Computed values

* majindeite (Mg$_2$Mo$_3$O$_8$), point defect Mo$_\text{Mg}$, site 2b at 1/3 2/3 0.44: r²SCAN with HSE06 band edges (remark: further charges may be stable) (+3/+2) thermodynamic transition level above the valence band edge 0.42 eV, (+3/+2) thermodynamic transition level below the conduction band edge 2.56 eV, (+2/+1) thermodynamic transition level above the valence band edge 0.97 eV, (+2/+1) thermodynamic transition level below the conduction band edge 2.01 eV, (+1/0) thermodynamic transition level above the valence band edge 2.32 eV, (+1/0) thermodynamic transition level below the conduction band edge 0.66 eV
* VMnAs$_2$ in Pnnm, no. 58: DFT-r2SCAN incompressibility 80 GPa
* Ag$_2$Hf(PO$_4$)$_2$ in P-3, no. 147: DFT-r2SCAN Fröhlich coupling constant α for electrons 3.58, electron polaron binding energy 165 meV, electron-polaron mass m$_{pol}$ 1.3 mₑ, mean polar LO phonon energy 44 meV
* SrCaO$_2$ in R-3m, no. 166: DFT-r2SCAN 1D u$_{rms}$(Sr) at 298 K 0.072 Å, 1D u$_{rms}$(Ca) at 298 K 0.076 Å, 1D u$_{rms}$(O) at 298 K 0.082 Å
* HfZrMoPd in F-43m, no. 216: DFT-r2SCAN unscreened free-carrier plasma energy ħω_p 3.72 eV, position of the lowest plasmon resonance 10.93 eV, plasmonic quality factor −ε$_1$/ε$_2$ at 633 nm 0.27, absorptance averaged over the solar spectrum in the opaque limit 36 %, fraction of daylight transmitted by a 10-nm-thick film 22 %, mean ε2 over 800–2500 nm (interband only, no Drude term) 63
* BaScGeF in P4/nmm, no. 129, +2% biaxial strain in the (110) plane: DFT-r2SCAN total energy per atom referenced to zero strain 5.107 meV/atom, average in-plane stress (tensile positive) 1.569 GPa
* rhombohedral double perovskite Ba$_2$BiTaO$_6$: DFT-HSE06 absorption edge at α = 10 μm⁻¹ 4.280 eV, reflectivity at 589 nm 13.79 %, refractive index n (λ = 589 nm) 2.181, imaginary part of the refractive index at 589 nm 0.000, refractive index n (λ = 193 nm) 2.672, imaginary part of the refractive index at 193 nm 1.082
* Re4Si7 in Cm, electrons: HSE06+SOC thermoelectric power (TEP) at 600 K with doping of 1e+18 per cubic centimetre -28 μV K⁻¹, thermoelectric power (TEP) at 600 K with doping of 1e+19 per cubic centimetre -286 μV K⁻¹, thermoelectric power (TEP) at 600 K with doping of 1e+20 per cubic centimetre -184 μV K⁻¹, thermoelectric power (TEP) at 600 K with doping of 1e+21 per cubic centimetre -57 μV K⁻¹
* Sc$_4$Al$_3$ in P6/mmm, no. 191: DFT-r2SCAN CIELAB lightness L* 82, CIELAB a* -1, yellowness (b*) 2, C* value in CIELAB color space 2
* La$_3$Ag$_4$Zn$_2$ in C2/m, no. 12: DFT-r2SCAN (remark: metallic, and in good metals electrons carry most of the heat) B/G 3.15, longitudinal sound velocity 3.32 km s⁻¹, transverse elastic wave velocity v$_t$ 1.57 km s⁻¹, v$_m$ 1.76 km s⁻¹, Debye temperature (Θ$_D$) 182 K, κ$_L$,min 0.43 W/(m K)
* Y$_3$NiGa$_{10}$ in Pmmm, no. 47: DFT-r2SCAN ε$_2$ at 0.5 eV excluding the intraband (Drude) term 37, ε$_2$ at 0.75 eV excluding the intraband (Drude) term 31, ε$_2$ at 1 eV excluding the intraband (Drude) term 37, ε$_2$ at 1.25 eV excluding the intraband (Drude) term 29, ε$_2$ at 1.5 eV excluding the intraband (Drude) term 29, ε$_2$ at 2 eV excluding the intraband (Drude) term 26
* VNi$_4$Pt in F-43m, no. 216: DFT-r2SCAN computed band-gap energy (incl. SOC) 0.00 eV
* CdSn$_2$As$_2$(11-20) surface in R-3m, no. 166, 4.0 Å film: DFT-PBEsol specific surface energy 0.5 J/m²
* Ti$_2$Ni$_2$Cu$_2$InGa in P-4m2, no. 115: DFT-r2SCAN modulus of the copper nuclear quadrupole coupling e²Qq/h 4.61 MHz, maximum copper nuclear quadrupole resonance (NQR) frequency 2.51 MHz, principal EFG component V$_{zz}$ at the In site 0.05 ×10²¹ V/m², asymmetry parameter of the electric field gradient at In 0.00, modulus of the indium nuclear quadrupole coupling e²Qq/h 0.973 MHz, maximum indium nuclear quadrupole resonance (NQR) frequency 0.162 MHz
* Ba(N3)2 in P21/m, Si on N's site, site 2e at 0.35 0.25 0.89, in equilibrium with the phases into which the crystal would decompose: r²SCAN with HSE06 band edges energy of formation for net charge +2 with the electron chemical potential at the VBM 2.04 eV, energy of formation for net charge 0 with the electron chemical potential at the VBM 5.33 eV, energy of formation for net charge -1 with the electron chemical potential at the VBM 7.73 eV
* InGa$_2$AlP$_2$As$_2$ in Cm, no. 8: r²SCAN+SOC average volume per atom 23 Å3/atom
* NaLiMgO$_2$ in P3m1, no. 156: DFT-r2SCAN electron effective mass for density of states calculations 0.41 mₑ, N$_C$ (300 K) 6.7e+18 per cm³, splitting between the lowest and second-lowest conduction bands 4.66 eV, valence-band hole effective mass 3.3 mₑ, m$_h$* (DOS) 8.5 mₑ, N$_v$ at 300 K 6.3e+20 per cm³
* W$_4$Ir$_5$Ga in P4/mmm, no. 123: DFT-r2SCAN avg. Bader vol. (W) 13.1 Å3, avg. Bader vol. (Ir) 16.9 Å3, avg. Bader vol. (Ga) 10.2 Å3
* Ca$_6$PdZn$_5$ in Cmmm, no. 65: DFT-r2SCAN first-neighbor distance r(Ca–Pd) 3.09 Å, first-neighbor distance r(Ca–Zn) 3.10 Å
* cubic ZrO$_2$(111)/cubic BP(110) interface: r²SCAN+rVV10 with HSE06 band edges VBM of ZrO$_2$ relative to BP -3.01 eV, CBM of ZrO$_2$ relative to BP 0.0344 eV
* Mg$_2$PtSi in P6$_3$/mmc, no. 194: PBEsol+SOC energy below which phonons contribute half of the electrical resistivity at 77 K 12 meV
* Nb$_4$P$_2$BN in P-3m1, no. 164, 1 + 1 superlattice: optB88-vdW DOS near E$_F$ (about ±0.4 eV) 0.409 states/eV per atom
* CuCrZrS$_4$ in Cm, no. 8: DFT-r2SCAN modulus of the chromium nuclear quadrupole coupling e²Qq/h 7.50 MHz, maximum chromium nuclear quadrupole resonance (NQR) frequency 3.81 MHz, principal EFG component V$_{zz}$ at the Zr site 3.38 ×10²¹ V/m², asymmetry parameter of the electric field gradient at Zr 0.67, modulus of the zirconium nuclear quadrupole coupling e²Qq/h 14.4 MHz, maximum zirconium nuclear quadrupole resonance (NQR) frequency 4.01 MHz
* La$_2$MgRh$_4$Si$_3$ in P-4m2, no. 115: DFT-r2SCAN G 36.4 GPa, Young's modulus (Y) 100 GPa, Poisson's ratio (μ) 0.38, ρ 7.35 g/cc, bulk modulus under hydrostatic loading 136 GPa, universal elastic anisotropy index 1.3